DFT results

PET-MAD-S 1.6 (machine-learned potential) run on HfTi2Mo9 in Immm finished: polycrystalline transverse sound velocity = 2.905 km/s, θ_D^el = 382.0 K